Simulation summary

* Mg3PuZr2N6 [C2/m]: r2SCAN shifted to the HSE06 gap refractive index at 589 nm (at 38° from c) 2.76, refractive index at 589 nm (at 49° from a) 3.45, refractive index at 589 nm (along b) 3.68
* CaSn₄Te₅ [I4/mmm, #139]: r2SCAN shifted to the HSE06 gap with spin–orbit coupling refractive index at 589 nm (across c) 3.11, refractive index at 589 nm (along c) 4.99
* C9H24Ga2N2 [P2/c]: r2SCAN+rVV10 shifted to the HSE06 gap refractive index at 589 nm (at 5° from a) 1.64, refractive index at 589 nm (nearly perpendicular to the ab plane) 1.66, refractive index at 589 nm (along b) 1.66
* RaCa₄Te₅ [C2/m, #12]: r2SCAN shifted to the HSE06 gap with spin–orbit coupling refractive index at 589 nm (along b) 2.60, refractive index at 589 nm (at 52° from a) 2.61, refractive index at 589 nm (at 23° from c) 2.62
* Lu4Zr3O12 [P-1]: r2SCAN shifted to the HSE06 gap refractive index at 589 nm (at 43° from c) 2.01, refractive index at 589 nm (at 36° from b) 2.04, refractive index at 589 nm (at 50° from c) 2.06
* Fr₂(OH)Cl [P2₁/m, #11]: r2SCAN+rVV10 shifted to the HSE06 gap refractive index at 589 nm (at 31° from a) 1.68, refractive index at 589 nm (along b) 1.69, refractive index at 589 nm (at 12° from c) 1.69
* MnSe [R-3m]: r2SCAN shifted to the HSE06 gap refractive index at 589 nm (across c) 3.15, refractive index at 589 nm (along c) 3.14; vs experimental value: MnSe (Fm-3m): refractive index 3.12 (at 589 nm)
* RaCoF₆ [C2/m, #12]: r2SCAN+U shifted to the HSE06 gap refractive index at 589 nm (at 34° from a) 1.72, refractive index at 589 nm (along b) 1.74, refractive index at 589 nm (at 47° from c) 1.75